Simulation summary

Ba2SrTcO6 (P21/c) by r2SCAN → unit-cell volume (Z = 2) 312.2 Å³
CNTa2 (P-3m1) by PBEsol → unit-cell volume (8 atoms) 88.42 Å³
AlCo2Cu (Fmmm) by PBEsol (remark: doubtful: it relaxed to a cell whose proportions differ from the given one's by over 8%) → unit cell volume 179.5 Å³, number of atoms in the cell 16
Ag2Ti (P6/mmm) by PBEsol → unit cell volume (Z = 1) 49.41 Å³, volume per atom 16.47 Å³